Calculated properties

* BaMg2F6 (space group No. 123): r²SCAN vibrational entropy (50 K) 14.4 J/(mol K), vibrational entropy (100 K) 55.8 J/(mol K), vibrational entropy (200 K) 144.9 J/(mol K), vibrational entropy (298 K) 216.0 J/(mol K), vibrational entropy (600 K) 360.0 J/(mol K), vibrational entropy (1000 K) 471.6 J/(mol K)
* RuCo2Ni2Al5 (11-20) surface (space group No. 8), slab thickness = 4.1 Å: PBEsol+DMFT electronic heat capacity coefficient γ 31.08 mJ/(mol K²)
* WFe3Al2 (space group No. 123): r²SCAN energy above hull 105 meV/atom, cohesive energy 4.95 eV/atom, states at Fermi level 0.49 per eV per atom, unenhanced Sommerfeld coefficient 6.96 mJ/(mol K²), density 8.75 g/cm³, formation energy with spin-orbit coupling -0.087 eV/atom
* Mg5Au4Bi (space group No. 123): r²SCAN energy above hull 39 meV/atom, cohesive energy 2.96 eV/atom, states at Fermi level 0.31 per eV per atom, unenhanced Sommerfeld coefficient 7.4 mJ/(mol K²), density 9.60 g/cm³, formation energy with spin-orbit coupling -0.503 eV/atom
* ScNb2O6 (space group P21/c), (010) surface, 4.8 Å film: PBEsol+DMFT electronic heat capacity coefficient γ 6.048 mJ/(mol K²)
* Y3NiPt2Zn3 (space group P-62m): r²SCAN energy above hull 0.0 meV/atom, cohesive energy 4.48 eV/atom, states at Fermi level 0.72 per eV per atom, unenhanced Sommerfeld coefficient 15.39 mJ/(mol K²), density 8.92 g/cm³, formation energy with spin-orbit coupling -0.826 eV/atom
* Ti3Ni2Ir (space group No. 65): r²SCAN energy above hull 36 meV/atom, cohesive energy 5.66 eV/atom, states at Fermi level 0.66 per eV per atom, unenhanced Sommerfeld coefficient 9.30 mJ/(mol K²), density 9.02 g/cm³, formation energy with spin-orbit coupling -0.576 eV/atom
* Ba3Fe2O6 (space group No. 139): harmonic phonons (r2SCAN+U, with PBEsol+U's Born charges) ratio of the lowest phonon gap's upper edge to its lower (1 if there is no gap) by r2SCAN+U 1.11, zero-point energy by r2SCAN+U 49.0 meV per atom, vibrational entropy at 298 K by r2SCAN+U 278 J/(mol K), harmonic heat capacity at 298 K by r2SCAN+U 234 J/(mol K)
* AlB2-type YB2 (space group No. 191): GGA-PBEsol mean linear thermal expansion coefficient at 300 K 5.902 10⁻⁶/K, mean Grüneisen parameter at 300 K 1.202, heat capacity at constant pressure at 300 K 54.75 J/(mol K), entropy at 298.15 K 45.99 J/(mol K); vs measured: linear thermal expansion coefficient = 9.4 10⁻⁶/K (AlB2 type, along a, 293 to 873 K)
* Zr2Co2Ir (space group No. 71): r²SCAN energy above hull 154 meV/atom, cohesive energy 5.98 eV/atom, states at Fermi level 0.76 per eV per atom, unenhanced Sommerfeld coefficient 8.95 mJ/(mol K²), density 10.39 g/cm³, formation energy with spin-orbit coupling -0.391 eV/atom
* Mg2Co12P7 (space group P-6): r²SCAN energy above hull 0.0 meV/atom, cohesive energy 4.52 eV/atom, states at Fermi level 0.42 per eV per atom, unenhanced Sommerfeld coefficient 21.0 mJ/(mol K²), density 6.85 g/cm³
* ScNiCoIn (space group F-43m): PBEsol+DMFT electronic heat capacity coefficient γ 17.476 mJ/(mol K²)
* Fe4Cd3Ge (space group No. 123), lattice parameters set to Fe4Al3Ge values: PBEsol+DMFT electronic heat capacity coefficient γ 123.28 mJ/(mol K²)
* Rh3Au2Bi8 (space group No. 65): r2SCAN+rVV10 energy above hull 141 meV/atom, cohesive energy 3.52 eV/atom, states at Fermi level 0.53 per eV per atom, unenhanced Sommerfeld coefficient 16.2 mJ/(mol K²), density 12.15 g/cm³, formation energy with spin-orbit coupling 0.047 eV/atom
* KTlTe5 (space group No. 8): r2SCAN+rVV10 energy above hull 6 meV/atom, cohesive energy 2.64 eV/atom, states at Fermi level 0.016 per eV per atom, unenhanced Sommerfeld coefficient 0.28 mJ/(mol K²), density 5.84 g/cm³, formation energy with spin-orbit coupling -0.361 eV/atom
* Ba2HfNbTe6 (space group P3): PET-MAD, harmonic, at constant volume, on a structure that the potential relaxed and DFT didn't harmonic heat capacity at 298 K by a learned potential 245 J/(mol K)
* MgRh2Ge2 (space group No. 11): r²SCAN energy above hull 73 meV/atom, cohesive energy 4.58 eV/atom, states at Fermi level 0.45 per eV per atom, unenhanced Sommerfeld coefficient 5.30 mJ/(mol K²), density 7.73 g/cm³
* HfTi2Pt9 (space group No. 123): r²SCAN energy above hull 9 meV/atom, cohesive energy 6.56 eV/atom, states at Fermi level 0.15 per eV per atom, unenhanced Sommerfeld coefficient 4.3 mJ/(mol K²), density 18.22 g/cm³, formation energy with spin-orbit coupling -0.967 eV/atom
* Os2Co3Ge (space group No. 164), lattice parameters set to Fe2Co3Ge values: PBEsol+DMFT electronic heat capacity coefficient γ 19.848 mJ/(mol K²)
* SrMg2Au2Ge2 (space group No. 166): r²SCAN energy above hull 34 meV/atom, cohesive energy 3.41 eV/atom, states at Fermi level 0.29 per eV per atom, unenhanced Sommerfeld coefficient 4.83 mJ/(mol K²), density 7.34 g/cm³, formation energy with spin-orbit coupling -0.595 eV/atom
* FeTi (space group R-3m): PET-OMAD-S (machine-learned potential) mean linear thermal expansion coefficient at 300 K 9.084 10⁻⁶/K, mean Grüneisen parameter at 300 K 1.680, heat capacity at constant pressure at 300 K 45.62 J/(mol K), entropy at 298.15 K 49.86 J/(mol K); vs measured: FeTi (Pm-3m): heat capacity = 46.75 J/(mol K) (298 K), standard entropy = 52.7 J/(mol K)
* Sc12Co6Sb (space group No. 204): PBEsol+DMFT at 600 K with a fixed double counting magnetic ions' share of the states at the poorer edge of the gap by DMFT, taken as 0 if there is no gap or a wide band sets it 0.00 %, electronic heat capacity coefficient by DMFT 35.0 mJ/(mol K²)
* LiCaSbSiO6 (space group No. 86): r2SCAN, harmonic ratio of the lowest phonon gap's upper edge to its lower (1 if there is no gap) by r2SCAN 1.03, zero-point energy by r2SCAN 77.2 meV per atom, vibrational entropy at 298 K by r2SCAN 147 J/(mol K), harmonic heat capacity per volume at 298 K by r2SCAN 3.03 MJ/(m³·K)
* Mg3Pd20Si6 (space group No. 225): r²SCAN energy above hull 6 meV/atom, cohesive energy 4.63 eV/atom, states at Fermi level 0.36 per eV per atom, unenhanced Sommerfeld coefficient 24.6 mJ/(mol K²), density 8.98 g/cm³
* CuGaTeSe (space group No. 24): r2SCAN+rVV10 vibrational entropy (50 K) 22.0 J/(mol K), vibrational entropy (100 K) 58.8 J/(mol K), vibrational entropy (200 K) 115.2 J/(mol K), vibrational entropy (298 K) 152.0 J/(mol K), vibrational entropy (600 K) 220.4 J/(mol K), vibrational entropy (1000 K) 270.8 J/(mol K)
* Nb2Co7 (space group C2/m), at 15 GPa: PBEsol+DMFT electronic heat capacity coefficient γ 48.375 mJ/(mol K²)
* low-BaSi2O5: r²SCAN isochoric heat capacity (50 K) 28.8 J/(mol K), isochoric heat capacity (100 K) 60.8 J/(mol K), isochoric heat capacity (200 K) 104.8 J/(mol K), isochoric heat capacity (298 K) 132.0 J/(mol K), isochoric heat capacity (600 K) 172.8 J/(mol K), isochoric heat capacity (1000 K) 188.8 J/(mol K); vs measured: heat capacity = 133.8 J/(mol K) (296.43 K)
* Si0.62B0.31Al0.07O0.53N0.86 glass: r2SCAN+rVV10 (remark: a learned potential made the glass) vibrational entropy at 300 K 1.29 k_B per atom, zero-point energy 117 meV/atom
* Rh5Co (space group No. 164): PBEsol+DMFT electronic heat capacity coefficient γ 37.494 mJ/(mol K²)
* Mg4InSn5 (space group No. 123): r²SCAN energy above hull 119 meV/atom, cohesive energy 2.59 eV/atom, states at Fermi level 0.44 per eV per atom, unenhanced Sommerfeld coefficient 10.4 mJ/(mol K²), density 5.50 g/cm³, formation energy with spin-orbit coupling -0.034 eV/atom
* Bi4Ir6O19 (space group No. 197): r²SCAN energy above hull 99 meV/atom, cohesive energy 4.61 eV/atom, states at Fermi level 0.21 per eV per atom, unenhanced Sommerfeld coefficient 14.2 mJ/(mol K²), density 10.47 g/cm³, formation energy with spin-orbit coupling -0.914 eV/atom
* KAu2O4 (space group I41/a): r²SCAN vibrational entropy (50 K) 20.3 J/(mol K), vibrational entropy (100 K) 57.4 J/(mol K), vibrational entropy (200 K) 122.5 J/(mol K), vibrational entropy (298 K) 173.6 J/(mol K), vibrational entropy (600 K) 280.7 J/(mol K), vibrational entropy (1000 K) 366.1 J/(mol K)